Calculated properties

r2SCAN+rVV10 predicts that Ba3AlO (Pm-3m, No. 221) has an unscreened plasma frequency of 2.81 eV, a vF,rms of 3.80 ×10⁵ m/s, a ρ0 × λ of 25.4 ×10⁻¹⁶ Ω m² and a degree of spin polarization of the current of -52 %.

DD-r2SCANH gives Cu4Al2InBS8 (C2) (+0.5% biaxial strain in the (001) plane) a computed band-gap energy of 2.7 eV.

M06-SX gives GaSb a computed band-gap energy of 1.1 eV. In the lab, it shows a band gap of 0.67 eV (298 K).

r2SCAN+rVV10 with HSE06 band edges gives a Mg vacancy in ordered MgTe0.5Se0.5 (P3m1, No. 156) (site 1a at 0 0 0) an unpaired-spin count for q = -1 of 1 and an unpaired-spin count for q = -2 of 0.00.

r2SCAN shifted to the HSE06 gap gives Tutton salt K2Mg(SO4)2·6H2O a direct optical absorption onset E_onset at 1 μm⁻¹ of 8.05 eV, a computed E_onset − Eg of 0.91 eV, a direct optical absorption onset E_onset at 10 μm⁻¹ of 9.16 eV, an absorption coefficient at 589 nm from direct transitions of 0.00 per μm and an ideal PCE at 0.5 μm absorber thickness (direct transitions only) of 0.0 %.

r2SCAN+U gives Li5Mn3Fe2O10 (P-1) a zz component of the Fe electric-field-gradient tensor in its principal axis system of 2.12 ×10²¹ V/m² and an EFG asymmetry (Fe) of 0.90.

r2SCAN meta-GGA gives La3PtGe2 (Pnma, No. 62) a La 5d projected DOS at the Fermi level (states/eV per La atom) of 0.42, a La 4f projected DOS at the Fermi level (states/eV per La atom) of 0.045, a Pt 5d projected DOS at the Fermi level (states/eV per Pt atom) of 0.089, a Ge 4s projected DOS at the Fermi level (states/eV per Ge atom) of 0.008 and a Ge 4p projected DOS at the Fermi level (states/eV per Ge atom) of 0.18.

r2SCAN with spin–orbit coupling gives holes in MgZn2P2 (P-3m1) (remark: The undoped crystal's own electrons and holes change the coefficient by 10 μV/K or more up to 10¹⁸ per cm³ at 900 K, and the second set's often at heavier doping and lower temperature too. Those values hang on the gap, and on giving electrons and holes the same relaxation time. r2SCAN usually makes a gap too narrow. HSE06 gives these bands a gap of 1.22 eV) a peak thermoelectric power factor per relaxation time at 300 K of 11 ×10¹⁰ W/(m K² s), a peak thermoelectric power factor per relaxation time at 600 K of 32 ×10¹⁰ W/(m K² s) and a peak thermoelectric power factor per relaxation time at 900 K of 58 ×10¹⁰ W/(m K² s).

PBEsol+DMFT predicts that Mg4Co2Zn3Cd3 (R-3m, No. 166) (2 + 2 superlattice) has a computed band-gap energy of 0.0 eV.

r2SCAN meta-GGA gives Hf3WN6 (Ia-3, No. 206) a total magnetic moment per atom of 0.0 μB/atom.

r2SCAN meta-GGA gives Ba5ZnIn2 (Pbam) an unscreened plasma frequency of 1.57 eV, a vF,rms of 2.63 ×10⁵ m/s, a ρ0 × λ of 56.5 ×10⁻¹⁶ Ω m², an ωp,min of 1.51 eV, a max. plasma freq. of 1.64 eV and a resistivity–mean free path product along the best axis of 51.5 ×10⁻¹⁶ Ω m².

r2SCAN meta-GGA predicts that MgPdIr2O6 (Cmmm, No. 65) has a mean interband ε″ (800–2500 nm) of 5.8.

r2SCAN meta-GGA predicts that a Mo5Al22(100) slab (Fdd2, No. 43) (terminated by Al over MoAl) has a surface energy per unit area of 1.9 J/m².

DFT (PBEsol) gives γ′-TiCo3 (+0.75% uniaxial strain along [111]) a unit-cell parameter a of 3.554 Å, a density of 8.313 g/cm3, a ⟨dNN⟩ of 2.506 Å, a minimum distance from Ti to its nearest neighbors of 2.506 Å, a longest center-to-vertex distance in the Ti coordination polyhedron of 2.520 Å and a strain averaged over the two transverse directions of -0.080 %. Experimentally, unstrained TiCo3 (cubic, Pm-3m) has a = 3.613 Å.

r2SCAN meta-GGA predicts that the random-alloy phase of (ScxIn1−x)2Si2O7 (x = 0.65) (C2/m, No. 12) has a mixing energy of 2.1 meV atom⁻¹, an interaction parameter of mixing Ω_mix of 0.051 eV per shared site, a density of 3.97 g/cm3 and a relative excess volume V^E/V_Vegard of 0.1 %.

HSE06 hybrid DFT gives Ba2MnO3F (P4/nmm, No. 129) a computed minimum vertical gap between the valence and conduction bands of 0.80 eV.